Computed values

ZrGa3 in I4/mmm by r2SCAN with the coupling to phonons => r2SCAN Sommerfeld coefficient 3.18 mJ/(mol K²); vs experimental value: ZrGa3 (tetragonal, I4/mmm): Sommerfeld coefficient 2.5 mJ/(mol K²)
rock-salt HfC by r2SCAN with the coupling to phonons => r2SCAN Sommerfeld coefficient 0.65 mJ/(mol K²); vs experimental value: Sommerfeld coefficient 0.75 mJ/(mol K²) (B1 (NaCl type))
cubic La-In compound LaIn3 in #221 by r2SCAN with the coupling to phonons => r2SCAN Sommerfeld coefficient 8.66 mJ/(mol K²); vs experimental value: Sommerfeld coefficient 6.28 mJ/(mol K²) (AuCu3 type)
Nb2CAs MAX phase in P63/mmc by r2SCAN with the coupling to phonons => r2SCAN Sommerfeld coefficient 4.49 mJ/(mol K²); vs experimental value: Sommerfeld coefficient 4.72 mJ/(mol K²) (MAX phase, low-temperature heat capacity)